We ran r2SCAN+rVV10+SOC on Ti2Nb2C3 (space group R3m, #160) and found that its volume is 11.9 Å³/atom. We ran r2SCAN on Ga4Sr3O9 (space group P-1, #2) and found that its strongest infrared line is 499 cm-1, its strongest infrared line's intensity is 951 km/mol, its total infrared intensity is 8222 km/mol and its highest polar longitudinal frequency is 768 cm-1. We ran r2SCAN+rVV10 with HSE06 band edges on Pm-3m LaPd3(100) on F-43m AlP(110) (remark: this method failed a lab check: a barrier's change between two metals on one substrate) and found that its electron barrier is 0.87 eV and its hole barrier is 1.40 eV. We ran r2SCAN on NaN4H12B (space group Cc, #9) and found that its shear modulus is 5.5 GPa, its Young's modulus is 14.4 GPa, its Poisson ratio is 0.32, its density is 1.13 g/cm³, its hydrostatic bulk modulus is 13.2 GPa and its universal anisotropy index is 0.92. We ran Boltzmann equation in r2SCAN on RbY(TeO3)2 (space group Pnma) and found that its share of the lattice thermal conductivity that is tunnelling between modes at 300 K by the Boltzmann equation in r2SCAN is 29.23 %, its ratio of the best direction's lattice thermal conductivity to the worst's at 300 K by the Boltzmann equation in r2SCAN is 2.51, its lattice thermal conductivity in r2SCAN at 300 K in the worst direction is 0.75 W/(m K), its mean width of the phonons, as a share of their frequency, at 300 K by the Boltzmann equation in r2SCAN is 4.31 % and its mean lattice thermal conductivity at 300 K by the Boltzmann equation in r2SCAN is 1.17 W/(m K). We ran r2SCAN+U and HSE06 on LaCr3B4O12 (space group R32, #155) (remark: signs depend on the cell's orientation) and found that its piezoelectric strain coefficient (d11) is 7.1 pC/N and its piezoelectric strain coefficient (d14) is -13.7 pC/N. When ZrAg2SrCl8 (space group P-1, #2) is calculated with r2SCAN + SOC, the valence spin splitting is 0.00 meV, the valence spin splitting coefficient α is 0.00 eV Å, the conduction spin splitting is 0.00 meV and the conduction spin splitting coefficient α is 0.00 eV Å. When GaTaO4 (space group Pna21) (at 600 K) is calculated with r2SCAN, the frequency below which heat is carried (50%) is 62 cm-1 and the frequency below which heat is carried (90%) is 307 cm-1. When the YI3 bilayer is calculated with r2SCAN+rVV10, the work of separation is 0.173 J/m², the shear stiffness is 8.90 GPa/nm and the gap between the layers' outermost nuclei is 3.45 Å. We ran r2SCAN on a self-trapped hole in BaAlNbO5 (space group C2/c) and found that its trapping energy is 0.91 eV, its level above valence band is 2.42 eV, its distortion energy is 1.51 eV and its hopping barrier is 0.47 eV. We ran r2SCAN+U on ZnNi4O5 (space group C2/m) (at 600 K) and found that its lattice thermal conductivity within one 100 nm grain (a) is 5.6 W/(m K), its lattice thermal conductivity within one 100 nm grain (b) is 6.2 W/(m K) and its lattice thermal conductivity within one 100 nm grain (c) is 5.5 W/(m K). We ran r2SCAN on RhFe5Ti6 (space group Cmmm, #65) and found that its plasma frequency is 3.77 eV, its rms Fermi velocity is 4.10 ×10⁵ m/s, its resistivity times mean free path is 15.5 ×10⁻¹⁶ Ω m², its lowest plasma frequency is 3.68 eV, its highest plasma frequency is 3.89 eV and its resistivity times mean free path along best axis is 14.5 ×10⁻¹⁶ Ω m². When valence-band holes in 2H-AlP is calculated with r2SCAN + SOC, the Seebeck coefficient at 300 K (doping 1e+18 per cm³) is 539 μV/K, the Seebeck coefficient at 300 K (doping 1e+19 per cm³) is 344 μV/K, the Seebeck coefficient at 300 K (doping 1e+20 per cm³) is 166 μV/K and the Seebeck coefficient at 300 K (doping 1e+21 per cm³) is 56 μV/K. When Au2CaF12 (space group C2, #5) is calculated with r2SCAN+rVV10 and r2SCAN, the elastic constant (C44) is 7.9 GPa, the elastic constant (C55) is 12.3 GPa, the elastic constant (C66) is 6.5 GPa, the elastic constant (C15) is 3.5 GPa, the elastic constant (C25) is -4.5 GPa and the elastic constant (C35) is -2.3 GPa. When NbBiSrO6 (space group P-31c, #163) is calculated with r2SCAN, the energy of formation is -2.24 eV/atom. When Ru2Ag3LiO6 (space group C2/m, #12) (at 600 K) is calculated with r2SCAN, the lattice thermal conductivity within one 100 nm grain (a) is 2.4 W/(m K), the lattice thermal conductivity within one 100 nm grain (b) is 2.3 W/(m K) and the lattice thermal conductivity within one 100 nm grain (c) is 4.5 W/(m K). When the SrxCa1−xZrO3 (x = 0.5)/LaxY1−xInO3 (x = 0.5) interface (substrate: LaScO3(001)) is calculated with a dielectric-dependent hybrid + SOC, the hole barrier from the first layer into the second is -0.668 eV, the calculated first layer's gap is 6.005 eV and the calculated second layer's gap is 4.787 eV. When a H interstitial (H_i) in Al2Mg2Se5 (space group P-3m1, #164) is calculated with DD-RSH-CAM, the transition level above valence band (+1/-1) is 1.37 eV and the transition level below conduction band (+1/-1) is 1.33 eV. When Pd6FeTi (space group P4/mmm, #123) is calculated with r2SCAN, the net moment is 0.58 μB/atom. When CuScZrSe4 (space group Imma) is calculated with r2SCAN, the rms displacement at 298 K (Zr, a) is 0.094 Å, the rms displacement at 298 K (Zr, b) is 0.102 Å, the rms displacement at 298 K (Zr, c) is 0.094 Å, the rms displacement at 298 K (Se, a) is 0.092 Å, the rms displacement at 298 K (Se, b) is 0.093 Å and the rms displacement at 298 K (Se, c) is 0.090 Å. We ran r2SCAN on the (110) surface of SrPd3O4 (space group Pm-3n) (ending in SrO2 over Pd) and found that its work function is 3.56 eV. We ran r2SCAN on a Cu dopant on a Si site (Cu_Si) in Ga3Ba2Si (space group P-6m2, #187) (1 in 4) and found that its density of states within about 0.4 eV of the Fermi level is 0.538 states/eV per atom. We ran r2SCAN on Al4SnC2Se (space group P-6m2) and found that its energy of formation is -0.15 eV/atom. When Sn7Ni2Nd3 (space group Cmmm, #65) is calculated with r2SCAN, the bulk modulus is 78 GPa.